Simulation summary

When AlHg$_{2}$AgSe$_{4}$ (I$\bar{4}$2m) is calculated with HSE06+SOC, the intrinsic a-axis thermopower at 600 K is -635 μV/K, the intrinsic a-axis thermopower at 900 K is -418 μV/K, the thermopower S (undoped, c direction, 600 K) is -587 μV/K and the thermopower S (undoped, c direction, 900 K) is -389 μV/K.
When In$_{7}$Pt$_{3}$ (Im$\bar{3}$m) is calculated with HSE06+SOC, the Seebeck coefficient S of the undoped material at 300 K is 1 μV/K, the Seebeck coefficient S of the undoped material at 600 K is -3 μV/K and the Seebeck coefficient S of the undoped material at 900 K is -3 μV/K.
We ran r2SCAN+SOC on HfZr2Se6 (P-3m1) (remark: The undoped crystal's own electrons and holes change the coefficient by 10 μV/K or more up to 10¹⁸ per cm³ at 600 K and up to 10¹⁹ at 900 K, and the second set's often at heavier doping and lower temperature too. Those values hang on the gap, and on giving electrons and holes the same relaxation time. r2SCAN usually makes a gap too narrow. HSE06 gives these bands a gap of 0.82 eV) and found that its intrinsic a-axis thermopower at 300 K is -213 μV/K, its intrinsic a-axis thermopower at 600 K is -128 μV/K and its intrinsic a-axis thermopower at 900 K is -102 μV/K.
When CsAg3S2 (C2/m) is calculated with r2SCAN+SOC (remark: The undoped crystal's own electrons and holes change the coefficient by 10 μV/K or more up to 10¹⁸ per cm³ at 600 K and up to 10¹⁹ at 900 K, and the second set's often at heavier doping and lower temperature too. Those values, of which some even have their sign reversed, hang on the gap, and on giving electrons and holes the same relaxation time. r2SCAN usually makes a gap too narrow. HSE06 gives these bands a gap of 1.31 eV), the Seebeck coefficient S of the undoped material at 600 K is -321 μV/K and the Seebeck coefficient S of the undoped material at 900 K is -219 μV/K.
We ran r2SCAN+SOC on AuCoSe$_{2}$ (R$\bar{3}$m) (remark: The undoped crystal's own electrons and holes change the coefficient by 10 μV/K or more up to 10²⁰ per cm³ at 300 K, up to 10²⁰ at 600 K and up to 10²¹ at 900 K, and the second set's often at heavier doping and lower temperature too. Those values, of which some even have their sign reversed, hang on the overlap, and on giving electrons and holes the same relaxation time. r2SCAN can close a real gap. HSE06 gives these bands a gap of 0.36 eV) and found that its intrinsic a-axis thermopower at 300 K is -59 μV/K, its intrinsic a-axis thermopower at 600 K is -75 μV/K, its intrinsic a-axis thermopower at 900 K is -81 μV/K, its thermopower S (undoped, c direction, 300 K) is -78 μV/K, its thermopower S (undoped, c direction, 600 K) is -103 μV/K and its thermopower S (undoped, c direction, 900 K) is -115 μV/K.
We ran HSE06+SOC on anti-Ruddlesden–Popper Ca4As2O (I4/mmm) and found that its Seebeck coefficient S of the undoped material at 900 K is -405 μV/K.
We ran HSE06+SOC on Be$_{2}$MgP$_{2}$ (P$\bar{3}$m1) and found that its Seebeck coefficient S of the undoped material at 600 K is -406 μV/K and its Seebeck coefficient S of the undoped material at 900 K is -256 μV/K.
We ran r2SCAN+SOC on GaGeSb (P-3m1) (remark: The undoped crystal's own electrons and holes change the coefficient by 10 μV/K or more up to 10²⁰ per cm³ at 300 K, up to 10²⁰ at 600 K and up to 10²⁰ at 900 K, and the second set's often at heavier doping and lower temperature too. Those values hang on the overlap, and on giving electrons and holes the same relaxation time. r2SCAN can close a real gap) and found that its Seebeck coefficient S of the undoped material at 900 K is -1 μV/K.
We ran r2SCAN+SOC on YKTe$_{2}$ (R$\bar{3}$m) and found that its intrinsic a-axis thermopower at 900 K is 23 μV/K and its thermopower S (undoped, c direction, 900 K) is -554 μV/K.
We ran r2SCAN+SOC on GaNaK$_{2}$P$_{2}$ (Ibam) and found that its Seebeck coefficient S of the undoped material at 900 K is -631 μV/K.
We ran r2SCAN+SOC on Sn3O4 (Pbam) (remark: The undoped crystal's own electrons and holes change the coefficient by 10 μV/K or more up to 10¹⁸ per cm³ at 900 K, and the second set's often at heavier doping and lower temperature too. Those values hang on the gap, and on giving electrons and holes the same relaxation time. r2SCAN usually makes a gap too narrow. HSE06 gives these bands a gap of 1.77 eV) and found that its Seebeck coefficient S of the undoped material at 600 K is -329 μV/K and its Seebeck coefficient S of the undoped material at 900 K is -298 μV/K.
When AlCaSiH (P3m1) is calculated with HSE06+SOC, the Seebeck coefficient S of the undoped material at 600 K is -249 μV/K and the Seebeck coefficient S of the undoped material at 900 K is -202 μV/K.
When Bi$_{2}$ZnBa (I4/mmm) is calculated with HSE06+SOC, the intrinsic a-axis thermopower at 300 K is 43 μV/K, the intrinsic a-axis thermopower at 600 K is 19 μV/K, the intrinsic a-axis thermopower at 900 K is -5 μV/K, the thermopower S (undoped, c direction, 300 K) is -58 μV/K, the thermopower S (undoped, c direction, 600 K) is -50 μV/K and the thermopower S (undoped, c direction, 900 K) is -22 μV/K.
We ran r2SCAN+SOC on rhombohedral CaC$_{6}$ (remark: The undoped crystal's own electrons and holes change the coefficient by 10 μV/K or more up to 10²¹ per cm³ at 300 K, up to 10²¹ at 600 K and up to 10²¹ at 900 K, and the second set's often at heavier doping and lower temperature too. Those values, of which some even have their sign reversed, hang on the overlap, and on giving electrons and holes the same relaxation time. r2SCAN can close a real gap. HSE06 gives these bands no gap) and found that its Seebeck coefficient S of the undoped material at 300 K is -2 μV/K, its Seebeck coefficient S of the undoped material at 600 K is -3 μV/K and its Seebeck coefficient S of the undoped material at 900 K is -5 μV/K.
When Y$_{3}$NTe$_{3}$ (P2$_{1}$/c) is calculated with r2SCAN+SOC, the Seebeck coefficient α (undoped, direction of maximum σ, T = 900 K) is 438 μV/K, the zero-doping Seebeck coefficient at 900 K in the second most conductive principal direction is 223 μV/K and the thermoelectric power of the undoped crystal along its least conducting principal axis at 900 K is 305 μV/K.
When Cd$_{4}$MgO$_{5}$ (I4/m) is calculated with r2SCAN+SOC (remark: The undoped crystal's own electrons and holes change the coefficient by 10 μV/K or more up to 10¹⁹ per cm³ at 600 K and up to 10²⁰ at 900 K, and the second set's often at heavier doping and lower temperature too. Those values, of which some even have their sign reversed, hang on the gap, and on giving electrons and holes the same relaxation time. r2SCAN usually makes a gap too narrow. HSE06 gives these bands a gap of 1.33 eV), the intrinsic a-axis thermopower at 600 K is -374 μV/K, the intrinsic a-axis thermopower at 900 K is -253 μV/K, the thermopower S (undoped, c direction, 600 K) is -146 μV/K and the thermopower S (undoped, c direction, 900 K) is -73 μV/K.